Calculations on LaSbO₃ (P2₁/c) with r2SCAN yield a density of 5.51 g/cm^3, a formation energy ΔE_cp relative to the most competing phases of 40 meV per atom and an E_coh per atom of 5.61 eV atom⁻¹.
With r2SCAN, we obtain for Na2AuAs (Cmcm) a density of 5.89 g/cm^3, a formation energy ΔE_cp relative to the most competing phases of -91 meV per atom and an E_coh per atom of 2.70 eV atom⁻¹.
Calculations on Li₄B₃F₁₃ (R3) with PBE yield a density of 2.01 g/cm^3, a formation energy ΔE_cp relative to the most competing phases of 15 meV per atom and an E_coh per atom of 4.97 eV atom⁻¹.
With r2SCAN+rVV10, we obtain for hexagonal NiMnGe (P6₃/mmc) a density of 8.03 g/cm^3, an E_coh per atom of 4.46 eV atom⁻¹ and a DOS at the Fermi level of 0.47 per eV per atom.
Calculations on ordered CsTe₀.₅Se₀.₅ (Imm2) with r2SCAN+rVV10 yield a density of 3.74 g/cm^3, a formation energy ΔE_cp relative to the most competing phases of 74 meV per atom and an E_coh per atom of 2.76 eV atom⁻¹.
Calculations on CsTlCdBr4 (Ama2) with PBE yield a density of 4.12 g/cm^3, a formation energy ΔE_cp relative to the most competing phases of 1 meV per atom and an E_coh per atom of 2.45 eV atom⁻¹.
With PBE, we obtain for Sc2Ir5BeB2 (P4/mbm) a density of 13.96 g/cm^3, a formation energy ΔE_cp relative to the most competing phases of -81 meV per atom, an E_coh per atom of 6.93 eV atom⁻¹ and a DOS at the Fermi level of 0.31 per eV per atom.
With r2SCAN+U, we obtain for VTaO₄ (I4₁md) a density of 7.38 g/cm^3 and a formation energy ΔE_cp relative to the most competing phases of -49 meV per atom.
With r2SCAN, we obtain for AuCuPdSc (P4/nmm) a density of 10.66 g/cm^3, a formation energy ΔE_cp relative to the most competing phases of 89 meV per atom, an E_coh per atom of 4.45 eV atom⁻¹ and a DOS at the Fermi level of 0.26 per eV per atom.
With PBE0, we obtain for Tm3ScTe6 (C2/m) a density of 6.74 g/cm^3.
Calculations on Sc₄O₄SeS (P6̄m2) with r2SCAN+rVV10 yield a density of 4.27 g/cm^3, a formation energy ΔE_cp relative to the most competing phases of 1 meV per atom and an E_coh per atom of 6.74 eV atom⁻¹.
Calculations on Cd(OH)F·2H2O (Cm) with r2SCAN+D4 yield a density of 3.29 g/cm^3 and a formation energy ΔE_cp relative to the most competing phases of 53 meV per atom.
With r2SCAN+rVV10, we obtain for AgLaBaS₃ (Cmcm) a density of 5.14 g/cm^3, a formation energy ΔE_cp relative to the most competing phases of -20 meV per atom and an E_coh per atom of 5.10 eV atom⁻¹.
Calculations on AlB2-type NbB2 (P6/mmm) with r2SCAN yield a density of 6.87 g/cm^3, an E_coh per atom of 7.03 eV atom⁻¹ and a DOS at the Fermi level of 0.33 per eV per atom. As measured, it has a density of 6.97 g/cm³ (hexagonal) and a cohesive energy of 480.3 kcal/mol (derived from the formation enthalpy).
With r2SCAN, we obtain for Nb₂Cu₃Li₃S₈ (I2₁3) a density of 2.86 g/cm^3, a formation energy ΔE_cp relative to the most competing phases of 27 meV per atom and an E_coh per atom of 4.31 eV atom⁻¹.
With r2SCAN, we obtain for WYC₂ (P6₃/mmc) a density of 9.88 g/cm^3, a formation energy ΔE_cp relative to the most competing phases of 136 meV per atom, an E_coh per atom of 7.08 eV atom⁻¹ and a DOS at the Fermi level of 0.50 per eV per atom.